We ran r²SCAN+rVV10 on Ba3CmSe7 (Imm2) and found that its cell volume per atom is 31.2 Å^3/atom.
We ran r2SCAN meta-GGA on NaSn4As3 (R-3m) and found that its shear modulus is 24 GPa and its Young's modulus (Y) is 59 GPa.
When Xe(110) (Fm-3m)/SiSe2(010) (Ibam) is calculated with r²SCAN+rVV10 with HSE06 band edges, the Ev(film) - Ev(substrate) is -1.84 eV and the Ec(film) - Ec(substrate) is 2.47 eV.
When Rb3OBr (Pm-3m) is calculated with r²SCAN+SOC (remark: The undoped crystal's own electrons and holes change the coefficient by 10 μV/K or more up to 10¹⁸ per cm³ at 600 K and up to 10¹⁹ at 900 K, and the second set's often at heavier doping and lower temperature too. Those values, of which some even have their sign reversed, hang on the gap, and on giving electrons and holes the same relaxation time. r2SCAN usually makes a gap too narrow. HSE06 gives these bands a gap of 1.61 eV), the intrinsic Seebeck coefficient at 600 K with DOS scattering is -676 uV/K and the intrinsic Seebeck coefficient at 900 K with DOS scattering is -444 uV/K.
When Sc6SiS5 (C2/m) is calculated with r2SCAN meta-GGA, the cell volume per atom is 18.2 Å^3/atom.
We ran r2SCAN meta-GGA on Hf4NbSn3 (I4/mcm) and found that its shortest Nb–Nb bond length is 2.78 Å, its shortest Sn–Sn bond length is 2.78 Å, its nearest-neighbour bond length d(Nb–Sn) is 2.90 Å and its nearest-neighbour bond length d(Hf–Sn) is 2.92 Å.
We ran r2SCAN meta-GGA on Cu4AgSn (F-43m) and found that its density of electronic states at εF is 0.39 per eV per atom.
When Ba3Ca2Mg7 (R-3m) is calculated with r2SCAN meta-GGA, the shear modulus is 11.1 GPa, the Young's modulus (Y) is 28.5 GPa, the ν is 0.28, the ρ is 2.60 g/cm3, the bulk modulus (K) is 22.0 GPa and the elastic anisotropy index Aᵁ is 0.22.
We ran r²SCAN+rVV10 on Al(111) (Fm-3m)/ZrGeO4(001) (I41/a) (remark: this method failed a lab check: work of separation) and found that its work of interfacial separation is 1.03 J/m^2.
When Ba3Sc2Bi4 (C2/m) is calculated with r²SCAN+rVV10, the shear modulus is 14.5 GPa, the Young's modulus (Y) is 36.9 GPa, the ν is 0.27, the ρ is 6.37 g/cm3, the bulk modulus (K) is 26.7 GPa and the elastic anisotropy index Aᵁ is 0.56.
We ran DD-RSH-CAM on a Ge-on-Sn antisite (GeSn) in ordered Sn0.5Ge0.5O2 (I41md) and found that its charge-state transition level (+1/+2) referenced to the VBM is 0.48 eV, its charge-state transition level (+1/+2) under the CBM is 3.88 eV, its charge-state transition level (0/+1) referenced to the VBM is 1.26 eV and its charge-state transition level (0/+1) under the CBM is 3.10 eV.
We ran r²SCAN with HSE06 band edges on a native Li interstitial (Li_i) in LiAsF6 (lithium hexafluoroarsenate(V)) (R-3) (remark: further charges may be stable) and found that its number of unpaired electrons in the +1 charge state is 0.00 and its number of unpaired electrons in the 0 charge state is 1.
When Ni2As (Cmc21) is calculated with r2SCAN meta-GGA, the spectral reflectance R(λ) at 450 nm is 48 %, the spectral reflectance R(λ) at 550 nm is 58 %, the spectral reflectance R(λ) at 633 nm is 59 % and the spectral reflectance R(λ) at 650 nm is 59 %.
We ran r2SCAN meta-GGA on Bi3SeS3 (P21/m) and found that its modulus of rigidity (Hill average) is 16.01 GPa, its E_Hill is 42.26 GPa, its VRH Poisson's ratio is 0.320, its polycrystalline longitudinal sound velocity is 3.026 km s⁻¹, its vt (polycrystal) is 1.557 km s⁻¹ and its Debye temperature derived from elastic moduli is 169.3 K.
When Rb3OsO5 (Cmcm) is calculated with r²SCAN shifted to the HSE06 gap, the calculated absorption onset relative to the band gap is 0.13 eV, the threshold energy for direct absorption of 10 per micrometer is 2.38 eV, the absorption coefficient at 589 nm from direct transitions is 0.28 per μm and the ideal solar cell efficiency for a 0.5 μm thick absorber with direct absorption only is 14.1 %.
We ran PET-OMAD-S (machine-learned potential) on Tl3InP2Bi2 (C2) and found that its softest optical mode frequency at q = 0 (negative if unstable) is 12.49 1/cm.
We ran r2SCAN meta-GGA on Sr2Ag2SeSF2 (P4mm) and found that its frequency ω of the strongest infrared-active mode is 228 1/cm, its infrared intensity IIR of the strongest IR-active phonon is 560 km/mol, its total infrared intensity is 2130 km/mol and its wavenumber of the highest-lying longitudinal polar phonon is 372 1/cm.
When Sr3MnNb2O9 (P-3m1) is calculated with r²SCAN+U, the average partial charge on strontium by Bader partitioning is 1.65 e, the average partial charge on manganese by Bader partitioning is 1.57 e, the average partial charge on niobium by Bader partitioning is 2.83 e and the average partial charge on oxygen by Bader partitioning is -1.35 e.
We ran optPBE-vdW on Sn3Ge12Pb (P3m1) (+1% uniaxial strain along [11-20]) and found that its cell volume per atom is 27.7 Å^3/atom.
We ran r2SCAN meta-GGA on ordered Ta0.5Nb0.5ON (C2/m) (at 300 K) and found that its phonon thermal conductivity in the a direction inside one 100 nm grain is 3.7 W m-1 K-1, its b-axis lattice thermal conductivity of a single 100 nm grain is 8.3 W m-1 K-1 and its c-axis lattice thermal conductivity of a single 100 nm grain is 3.6 W m-1 K-1.
When Ti2Cu3Al (P63/mmc) is calculated with r2SCAN meta-GGA, the real part of the dielectric function at 633 nm is -5.2 and the ε2 at 633 nm is 18.
When SrRhC2 (Amm2) is calculated with r2SCAN meta-GGA, the ΔEf is -0.16 eV atom⁻¹.
We ran r2SCAN meta-GGA on Ni2IrPt2 (R-3m) and found that its cell volume per atom is 13.5 Å^3/atom.
When Ag5Cu3 (I4mm) (-2% uniaxial strain along [100]) is calculated with r2SCAN meta-GGA, the cell volume per atom is 15.1 Å^3/atom.